Calculated properties

Compound; Space group; Case; Theory; Change in resistivity ρ on lowering the assumed scattering rate from Γ to Γ/10 [%]; Paramagnetic PF (DMFT, 600 K) [μW/(cm K²)]; Electronic thermal conductivity κe in the paramagnetic state at 600 K from DMFT [W m-1 K-1]
rhombohedral Fe₆CoSi; R-3m; double counting: fixed, bands: r2scan, kelvin: 600; r2SCAN+DMFT at 600 K with a fixed double counting; 11; 0.2; 14.8